DFT results

r2SCAN run on monoclinic As6CoRh (C2/m) finished: volume of the conventional unit cell = 583.4 Å³, number of atoms in the cell = 32
PBEsol run on orthorhombic AgI5Na4 (Immm) finished: unit cell volume (Z = 2) = 627.5 Å³
r2SCAN run on BaMg2Al2 (I4/mmm) finished: cell volume (Z = 2) = 275.5 Å³
r2SCAN run on Chevrel-phase Mo6S8Sm finished: cell volume (hexagonal axes) = 828.0 Å³, number of formula units Z = 3, volume per atom = 18.40 Å³
r2SCAN+D4 run on trigonal Br2GeLa2 (P-3m1) finished: unit cell volume (Z = 1) = 169.3 Å³
r2SCAN run on orthorhombic Al2AsRh5 (Pbam) finished: cell volume (16 atoms) = 219.4 Å³
r2SCAN run on Ti2C (P-3m1) finished: unit-cell volume (3 atoms) = 39.84 Å³
r2SCAN+U run on CrPO4 (I41md) finished: unit cell volume = 210.7 Å³, number of atoms in the cell = 24, volume per atom = 8.780 Å³
SevenNet-l3i5 (machine-learned potential) run on rhombohedral CaGa2O7P2 (R32) finished: unit cell volume (hexagonal axes) = 547.5 Å³, number of atoms in the cell = 36
r2SCAN run on orthorhombic Cr2Sn (Fmmm) finished: unit cell volume = 216.1 Å³, number of formula units Z = 4, volume per atom = 18.01 Å³
rev-vdW-DF2 run on trigonal Pt4S6Se4Ta (P3m1) finished: cell volume V = 297.0 Å³, number of atoms in the cell = 15
PBEsol run on orthorhombic AsIn4P2Sb (Pmm2) finished: unit cell volume = 225.9 Å³, number of formula units Z = 1, volume per atom = 28.24 Å³
HSE06 run on orthorhombic Ag2BiCs (Pmmn) finished: volume of the conventional unit cell = 282.2 Å³, number of formula units Z = 2
HSE06 run on monoclinic Ca2FeO6Pd (P2_1/c) finished: cell volume = 218.8 Å³, number of formula units Z = 2
r2SCAN run on tetragonal La3N5Ti2 (I4/mmm) finished: cell volume V = 304.6 Å³, number of formula units Z = 2, volume per atom = 15.23 Å³
Stillinger-Weber (force field) run on rhombohedral HgSe2Te3Zn4 (R3m) finished: conventional cell volume (hexagonal axes) = 806.6 Å³, number of atoms in the cell = 30, volume per atom = 26.89 Å³
r2SCAN+rVV10 run on rhombohedral Ag3Na3P2 (R-3m) finished: cell volume (hexagonal axes) = 522.2 Å³, number of formula units Z = 3
PBEsol run on monoclinic AsIr2La2P3Ru2 (C2) finished: unit cell volume (20 atoms) = 355.7 Å³, volume per atom = 17.79 Å³
PBE run on orthorhombic Ni4Th2Zr (Immm) finished: unit-cell volume (14 atoms) = 266.7 Å³
HSE06 run on SrSi2-type barium disilicide finished: cell volume V = 302.2 Å³, number of formula units Z = 4
PET-OMat-S (machine-learned potential) run on Sn2SeTe (R-3m) finished: conventional cell volume (hexagonal axes) = 724.7 Å³, number of formula units Z = 6
r2SCAN+rVV10 run on monoclinic Se2Te2Y3 (C2/m) finished: cell volume V = 409.5 Å³, number of atoms in the cell = 14
PBE run on 4H-silicon (P6_3/mmc) finished: unit cell volume (8 atoms) = 163.3 Å³
PBEsol run on cubic Cr4NbTa (F-43m) finished: unit cell volume = 322.7 Å³, number of formula units Z = 4, volume per atom = 13.45 Å³